Simulation summary

Q: What does r2SCAN with HSE06 band edges give for the crystalline Al3Mo/amorphous HfSiO4 interface (remark: a learned potential made the glass; doubtful)?
A: The p-type SBH is 4.759 eV.

Q: What does r2SCAN with HSE06 band edges give for the Tl/amorphous ZrO2 interface (remark: a learned potential made the glass; doubtful)?
A: The p-type SBH is 4.08 eV.

Q: What does r2SCAN with hybrid band edges give for amorphous Si0.7Hf0.3O1.71N0.19 deposited on GaN (remark: a learned potential made the glass)?
A: The valence-band offset ΔE_v (barrier for holes) is 1.114 eV.

Q: What does r2SCAN with HSE06 band edges give for crystalline NbZrC2 on amorphous HfSiO4 with 4.5 O/nm² between them (remark: a learned potential made the glass; doubtful)?
A: The p-type SBH is 4.651 eV.

Q: What does r2SCAN with HSE06 band edges give for the crystalline Zr3MoN4/amorphous HfO2 interface (remark: a learned potential made the glass; doubtful)?
A: The p-type SBH is 4.388 eV.

Q: What does r2SCAN with HSE06 band edges give for the crystalline Ni3Ir/amorphous HfO2 interface, with 2 interfacial O atoms per nm² (remark: a learned potential made the glass; doubtful)?
A: The p-type SBH is 2.83 eV.

Task: estimate the r2SCAN with HSE06 band edges result for the crystalline IrOs/amorphous ZrO2 interface, with 2 interfacial O atoms per nm² (remark: a learned potential made the glass; doubtful).
Answer: p-type SBH 2.997 eV

Q: What does r2SCAN with HSE06 band edges give for crystalline CuMo on amorphous Al2O3 with 4.5 O/nm² between them (remark: a learned potential made the glass; doubtful)?
A: The p-type SBH is 3.649 eV.